We ran r2SCAN+rVV10 on monoclinic ErCCl (No. 12) and found that its mean plasma frequency within the layers is 5.00 eV.